{"formula": "UCa₂Na₃Te₆", "sg": "#12", "xc": "r2SCAN+rVV10", "separation of the two highest valence bands in the VBM spin channel [eV]": 0.00}
{"formula": "CoZnHgF₆", "sg": "#163", "xc": "r2SCAN+U", "separation of the two highest valence bands in the VBM spin channel [eV]": 0.00}
{"formula": "CdCl2-type NiI2", "sg": "R-3m", "xc": "r2SCAN+U+rVV10", "separation of the two highest valence bands in the VBM spin channel [eV]": 0.00}
{"formula": "TcH₆F₁₂", "sg": "#148", "xc": "r2SCAN+rVV10", "separation of the two highest valence bands in the VBM spin channel [eV]": 2.37, "magnitude of the VBM offset between spin channels [eV]": 2.40}
{"formula": "CoAm₂S₂O₁₄Te₂", "sg": "#2", "xc": "r2SCAN+U", "separation of the two highest valence bands in the VBM spin channel [eV]": 0.02, "magnitude of the VBM offset between spin channels [eV]": 1.04}
{"formula": "Gd4Zr3O12", "sg": "P-1", "xc": "r2SCAN", "separation of the two highest valence bands in the VBM spin channel [eV]": 0.03}
{"formula": "ludwigite-type Ni₅SnO₁₀B₂", "sg": "#62", "xc": "r2SCAN+U", "separation of the two highest valence bands in the VBM spin channel [eV]": 0.01}
{"formula": "In₂CeKBr₆", "sg": "#146", "xc": "r2SCAN+U", "separation of the two highest valence bands in the VBM spin channel [eV]": 0.24, "magnitude of the VBM offset between spin channels [eV]": 0.24}
{"formula": "UPbAgS₄", "sg": "#74", "xc": "r2SCAN+rVV10", "separation of the two highest valence bands in the VBM spin channel [eV]": 0.00}
{"formula": "KSrOsO4", "sg": "I4mm", "xc": "r2SCAN", "separation of the two highest valence bands in the VBM spin channel [eV]": 0.00}
{"formula": "MnCoO₄", "sg": "#15", "xc": "r2SCAN+U", "separation of the two highest valence bands in the VBM spin channel [eV]": 0.01}
{"formula": "UCs₃Cl₆", "sg": "#14", "xc": "r2SCAN+U", "separation of the two highest valence bands in the VBM spin channel [eV]": 0.00}
{"formula": "VS₃O₉", "sg": "#9", "xc": "r2SCAN+U", "separation of the two highest valence bands in the VBM spin channel [eV]": 0.01}
{"formula": "CuAgCs₂F₆", "sg": "#139", "xc": "r2SCAN", "separation of the two highest valence bands in the VBM spin channel [eV]": 0.24}
{"formula": "inverse weberite MnVF₅·2H₂O", "xc": "r2SCAN+U", "separation of the two highest valence bands in the VBM spin channel [eV]": 0.06}
{"formula": "C₅H₄CuO₄", "sg": "#92", "xc": "r2SCAN+rVV10", "separation of the two highest valence bands in the VBM spin channel [eV]": 0.03}
{"formula": "GdHIF", "sg": "#166", "xc": "r2SCAN+rVV10", "separation of the two highest valence bands in the VBM spin channel [eV]": 0.00}
{"formula": "CuInPuS3", "sg": "Cmcm", "xc": "r2SCAN", "separation of the two highest valence bands in the VBM spin channel [eV]": 0.02}
{"formula": "CmH₂At", "sg": "#166", "xc": "r2SCAN+rVV10", "separation of the two highest valence bands in the VBM spin channel [eV]": 0.14}
{"formula": "Ti₃CuLa₂O₁₀", "sg": "#119", "xc": "r2SCAN", "separation of the two highest valence bands in the VBM spin channel [eV]": 0.37}
{"formula": "DyCe₃K₄S₈", "sg": "#166", "xc": "r2SCAN+rVV10", "separation of the two highest valence bands in the VBM spin channel [eV]": 0.00, "magnitude of the VBM offset between spin channels [eV]": 2.05}
{"formula": "vanadium monoxide", "sg": "#59", "xc": "r2SCAN+U", "separation of the two highest valence bands in the VBM spin channel [eV]": 0.00}
{"formula": "Sr3Fe2TeO9", "sg": "P-3c1", "xc": "r2SCAN+U", "separation of the two highest valence bands in the VBM spin channel [eV]": 0.00}
{"formula": "NbCoRbSe₃", "sg": "#11", "xc": "r2SCAN", "separation of the two highest valence bands in the VBM spin channel [eV]": 0.10}